First-principles data

Compound  Space group  Theory  Remark  Result
MgNdSb2  Pbcm  optB86b-vdW  -  volume of the conventional unit cell 433.3 Å³; number of atoms in the cell 16
As2Ge2O  Cmc21  GGA-PBE  -  volume of the conventional unit cell 456.7 Å³; number of formula units Z 4; volume per atom 22.84 Å³
B2CoFe2  P4/mbm  r²SCAN  doubtful  volume of the conventional unit cell 86.69 Å³; number of formula units Z 2; volume per atom 8.669 Å³
GaInScZr  P4mm  r²SCAN  -  volume of the conventional unit cell (4 atoms) 81.24 Å³
GaRh2V  P4/mmm  SOGGA  -  volume of the conventional unit cell (4 atoms) 52.83 Å³
Ag2Se2SiTe2Zn  C2  PET-OMat-S (machine-learned potential)  -  volume of the conventional unit cell 444.0 Å³; number of formula units Z 2
As4BrNaO6  C2/m  r2SCAN+rVV10  -  volume of the conventional unit cell 406.1 Å³; number of formula units Z 2
Bi6Cd4ClI  C2  PET-OMat-S (machine-learned potential)  -  volume of the conventional unit cell 897.3 Å³; number of formula units Z 2
TaW7  C2/m  GGA-PBEsol  -  volume of the conventional unit cell 254.2 Å³; number of atoms in the cell 16
CPbSiSn  P3m1  GGA-PBE  -  volume of the conventional unit cell (4 atoms) 92.48 Å³
CSiTa2  P4/mmm  PET-OMat-S (machine-learned potential)  -  volume of the conventional unit cell (Z = 1) 56.50 Å³; volume per atom 14.13 Å³
C3OV4  R-3m  HSE  -  volume of the conventional unit cell (hexagonal axes, 24 atoms) 211.5 Å³; volume per atom 8.814 Å³